Simulation summary

Compound  Space group  Method  Conventional cell volume [Å³]  Number of formula units Z  Volume per atom [Å³]
InPt2Zn  Pmm2, orthorhombic  DFT-HSE06  64.37  1  16.09